DFT results

[PBEsol] Sc4ZrRh5 in P4/mmm: conventional cell volume = 164.0 Å³, number of atoms in the cell = 10
[r2SCAN] GaAlN2 in Pna2_1, #33: conventional cell volume = 174.2 Å³, number of formula units Z = 4, volume per atom = 10.89 Å³
[r2SCAN] YScN2 in R-3m, #166: conventional cell volume (hexagonal axes, 12 atoms) = 156.6 Å³, volume per atom = 13.05 Å³
[optPBE-vdW] ZnCu2 in Fd-3m, #227: conventional cell volume = 329.4 Å³, number of formula units Z = 8
[r2SCAN] Y2Si in C2/m: conventional cell volume = 309.4 Å³, number of atoms in the cell = 12, volume per atom = 25.78 Å³
[PET-OMat-S (machine-learned potential)] Ta2NbMo8 in C2/m, #12: conventional cell volume (Z = 2) = 360.5 Å³
[r2SCAN] B2 RhIn: conventional cell volume (Z = 1) = 32.90 Å³
[PET-MAD-S 1.6 (machine-learned potential)] cubic boron monoarsenide in F-43m, #216: conventional cell volume = 109.6 Å³, number of formula units Z = 4, volume per atom = 13.70 Å³
[PBEsol] Nb2MoCN2 in P-6m2, #187: conventional cell volume (Z = 1) = 63.42 Å³
[PBE0] magnesium fluorotitanate in Fm-3m, #225: conventional cell volume (Z = 4) = 456.0 Å³
[CHGNet 0.3.0 (machine-learned potential)] HfWO5 in I4mm: conventional cell volume (Z = 2) = 273.0 Å³, volume per atom = 19.50 Å³
[PBEsol] V5Ru6Si in Cmmm, #65: conventional cell volume = 310.8 Å³, number of formula units Z = 2
[rVV10] ordered Hf0.75Ti0.25S0.5Se1.5 in C2/m, #12: conventional cell volume = 584.6 Å³, number of atoms in the cell = 24
[r2SCAN] NiPd2Cu3P6 in R-3, #148: conventional cell volume (hexagonal axes, Z = 3) = 521.2 Å³, volume per atom = 14.48 Å³
[LDA] wurtzite ZnSe in P63mc: conventional cell volume (4 atoms) = 85.95 Å³
[r2SCAN+rVV10] CdSnSbAs in I212121: conventional cell volume (Z = 4) = 497.4 Å³, volume per atom = 31.09 Å³
[PBE] Ba2CuO2Te in P4/mmm, #123: conventional cell volume = 137.5 Å³, number of formula units Z = 1
[r2SCAN+rVV10] Hf4AlSi in I422, #97: conventional cell volume (12 atoms) = 230.3 Å³
[r2SCAN] SbNbO4 in Cmc2_1, #36: conventional cell volume = 334.6 Å³, number of atoms in the cell = 24
[PBE] CuInS2 in Pna21: conventional cell volume = 349.4 Å³, number of atoms in the cell = 16
[r2SCAN+rVV10] NiZrTe2 in Cmce, #64: conventional cell volume (Z = 8) = 791.0 Å³
[PET-OMAD-S (machine-learned potential)] Zn5S3Se2 in I-4m2: conventional cell volume = 408.5 Å³, number of formula units Z = 2
[r2SCAN+U] NiFe5(PO4)6 in P1: conventional cell volume (36 atoms) = 425.5 Å³
[r2SCAN] MgZn3Te4 in I-42m: conventional cell volume = 477.4 Å³, number of formula units Z = 2, volume per atom = 29.84 Å³
[PBEsol] RuNi2Al in Fm-3m, #225: conventional cell volume = 192.1 Å³, number of formula units Z = 4
[r2SCAN] CaRu2Se5 in Pca2_1, #29: conventional cell volume (64 atoms) = 1295 Å³, volume per atom = 20.24 Å³
[PET-MAD-S 1.6 (machine-learned potential)] ZrNb3Ta2Au4 in Amm2, #38: conventional cell volume = 362.0 Å³, number of atoms in the cell = 20, volume per atom = 18.10 Å³
[rev-vdW-DF2] LiScBr4 in P2/c, #13: conventional cell volume (12 atoms) = 317.4 Å³
[PBEsol] copper zinc tin sulfide in P-42c, #112: conventional cell volume (16 atoms) = 311.1 Å³
[r2SCAN+rVV10] Sc2SbTe in P6_3/mmc, #194: conventional cell volume (8 atoms) = 201.9 Å³
[r2SCAN] copper indium oxide in R3m, #160: conventional cell volume (hexagonal axes, 12 atoms) = 163.1 Å³, volume per atom = 13.59 Å³
[PET-OMat-S (machine-learned potential)] Ba2MnO3 in P-3m1: conventional cell volume = 108.2 Å³, number of atoms in the cell = 6